First-principles data

a-Ge40As13S31Te16 by r²SCAN+rVV10 (remark: a learned potential made the glass) -> harmonic cV at 500 K 0.351 J/g·K, harmonic cV at 600 K 0.354 J/g·K